formula	symmetry	system	functional	result
LaBiCu2O2Se2	P4mm	Bi vacancy, in the growth that favours it most	r2SCAN with HSE06 band edges	formation energy (charge 0, Fermi level at VBM) 2.66 eV; formation energy (charge -1, Fermi level at VBM) 2.67 eV; formation energy (charge -2, Fermi level at VBM) 2.71 eV; formation energy (charge -3, Fermi level at VBM) 2.80 eV
La$_2$O$_4$SeSi	Pbcm, no. 57	point defect $\mathrm{Al_{Si}}$, in the growth that favours it most	r2SCAN with HSE06 band edges	formation energy (charge +1, Fermi level at VBM) -0.05 eV; formation energy (charge -1, Fermi level at VBM) 0.82 eV